Q: What does r2SCAN+U give for Mg2NiNb2O8 in C2/c?
A: The elastic modulus c<sub>46</sub> is -0.1 GPa.